DFT results

At the DFT-HSE06 level, P at the S position in chalcopyrite silver aluminum sulfide shows a transition level ε(0/+1) measured down from the CBM of 3.04 eV, a transition level ε(-1/0) measured from the VBM of 1.42 eV and a transition level ε(-1/0) measured down from the CBM of 1.73 eV.
According to DD-RSH-CAM, a vanadium-on-Ca antisite defect in calcium metavanadate [C2/m] (remark: further charges may be stable) has a transition level ε(+2/+3) measured down from the CBM of 5.86 eV, a transition level ε(+1/+2) measured from the VBM of 2.56 eV and a transition level ε(+1/+2) measured down from the CBM of 3.85 eV.
According to r2SCAN with HSE06 band edges, a N self-interstitial in YSc$_2$N$_3$ [P-3m1] (remark: further charges may be stable) has a transition level ε(+2/+3) measured down from the CBM of 0.79 eV, a transition level ε(+1/+2) measured from the VBM of 0.37 eV and a transition level ε(0/+1) measured from the VBM of 0.75 eV.
According to r2SCAN with HSE06 band edges, Hf at the In position in bixbyite indium oxide [Ia-3] (24d site (0.28, 0, 0.25)) (remark: further charges may be stable; Its formation energy is below zero at every Fermi level, so either the crystal takes up this defect in bulk, or a competing phase that would limit it isn't listed) has a transition level ε(0/+1) measured down from the CBM of 0.03 eV.